Simulation summary

Within DFT (r2SCAN), Li2AgPSe3S (space group Cm) is found to have an average distance from S to the nearest atom of 2.051 angstrom and an average distance from Se to the nearest atom of 2.222 angstrom.